formula & space group & case & theory & remark & result \\
\hline
CaMgSi & Pnma & La on Ca's site & hybrid DFT (HSE06) & - & (0/+1) thermodynamic transition level above the valence band edge 0.28 eV; (0/+1) thermodynamic transition level below the conduction band edge 0.01 eV \\
AlAs & - & substitutional Si impurity at the Al site adjacent to a substitutional O impurity at the As site & DFT (r2SCAN) & - & (+1/+2) thermodynamic transition level above the valence band edge -0.03 eV; (0/+1) thermodynamic transition level above the valence band edge 0.52 eV \\
SrTaF7 & P21/m & Li on Sr's site & hybrid DFT (HSE06) & further charges may be stable & (-1/+1) thermodynamic transition level above the valence band edge 1.43 eV; (-1/+1) thermodynamic transition level below the conduction band edge 6.41 eV \\
ordered ZnTe0.5S0.5 & Cm & substitutional F impurity at the Te site, site 2a at 0.43 0 0.79 & hybrid DFT (HSE06) & - & (-1/+1) thermodynamic transition level above the valence band edge 1.52 eV; (-1/+1) thermodynamic transition level below the conduction band edge 0.58 eV \\
AlLiK2H6 & R-3m & H vacancy, site 18h at 0.14 0.86 0.46 & DD-RSH-CAM & - & (0/+1) thermodynamic transition level above the valence band edge 3.44 eV; (0/+1) thermodynamic transition level below the conduction band edge 1.72 eV; (-1/0) thermodynamic transition level above the valence band edge 4.52 eV; (-1/0) thermodynamic transition level below the conduction band edge 0.64 eV \\
InAl2As3 & Cc & As on In's site & DD-RSH-CAM & - & (+1/+2) thermodynamic transition level above the valence band edge 0.63 eV; (+1/+2) thermodynamic transition level below the conduction band edge 1.54 eV; (0/+1) thermodynamic transition level above the valence band edge 1.03 eV; (0/+1) thermodynamic transition level below the conduction band edge 1.14 eV; (-1/0) thermodynamic transition level above the valence band edge 2.08 eV; (-1/0) thermodynamic transition level below the conduction band edge 0.10 eV \\
NbCu3Se2S2 & Cmm2 & S vacancy & hybrid DFT (HSE06) & - & (0/+1) thermodynamic transition level above the valence band edge 0.83 eV; (0/+1) thermodynamic transition level below the conduction band edge 1.49 eV; (-1/0) thermodynamic transition level above the valence band edge 2.19 eV; (-1/0) thermodynamic transition level below the conduction band edge 0.12 eV \\
Al2SrGeO6 & C2/c & O self-interstitial & r²SCAN with HSE06 band edges & - & (+1/+2) thermodynamic transition level above the valence band edge 0.21 eV; (+1/+2) thermodynamic transition level below the conduction band edge 5.40 eV; (0/+1) thermodynamic transition level above the valence band edge 0.73 eV; (0/+1) thermodynamic transition level below the conduction band edge 4.88 eV; (-2/0) thermodynamic transition level above the valence band edge 2.76 eV; (-2/0) thermodynamic transition level below the conduction band edge 2.86 eV \\
Ca5Ge3O11 & P-1 & interstitial O & hybrid DFT (HSE06) & - & (0/+1) thermodynamic transition level above the valence band edge 0.75 eV; (0/+1) thermodynamic transition level below the conduction band edge 4.44 eV; (-1/0) thermodynamic transition level above the valence band edge 2.62 eV; (-1/0) thermodynamic transition level below the conduction band edge 2.57 eV; (-2/-1) thermodynamic transition level above the valence band edge 2.85 eV; (-2/-1) thermodynamic transition level below the conduction band edge 2.35 eV \\
cubic V2HfO7 & Pa-3 & O self-interstitial & r²SCAN with HSE06 band edges & - & (+1/+2) thermodynamic transition level above the valence band edge 0.38 eV; (+1/+2) thermodynamic transition level below the conduction band edge 3.76 eV; (0/+1) thermodynamic transition level above the valence band edge 1.55 eV; (0/+1) thermodynamic transition level below the conduction band edge 2.59 eV; (-2/0) thermodynamic transition level above the valence band edge 2.47 eV; (-2/0) thermodynamic transition level below the conduction band edge 1.67 eV \\
HfSiO4 & I41/amd & O vacancy adjacent to a substitutional Ti impurity at the Hf site & DFT (r2SCAN) & - & (+1/+2) thermodynamic transition level above the valence band edge 2.50 eV; (0/+1) thermodynamic transition level above the valence band edge 2.40 eV; (-1/0) thermodynamic transition level above the valence band edge 3.52 eV; (-2/-1) thermodynamic transition level above the valence band edge 4.86 eV \\
SnS2 & Fd-3m & S vacancy & DD-RSH-CAM & further charges may be stable & (0/+2) thermodynamic transition level above the valence band edge 1.85 eV; (0/+2) thermodynamic transition level below the conduction band edge 0.66 eV \\